compound	symmetry	functional	result	experimental value
trigonal Sr₂RhC₂	P3̄m1	r2SCAN meta-GGA	fraction of the positive contribution to thermal expansion canceled by modes with negative Grüneisen parameters at 300 K (r2SCAN) 1 %; α_V/3 at 300 K (r2SCAN, full QHA) 11.4 ppm/°C	-
zinc-blende CdS	F-43m	r2SCAN meta-GGA	fraction of the positive contribution to thermal expansion canceled by modes with negative Grüneisen parameters at 300 K (r2SCAN) 49 %; α_V/3 at 300 K (r2SCAN, full QHA) 4.2 ppm/°C; abs(mean α_L − 17 × 10⁻⁶/K) at 300 K (r²SCAN) 12.95 ppm/°C	CdS (P63mc): linear thermal expansion coefficient 4.2 10⁻⁶/K (300 to 343 K)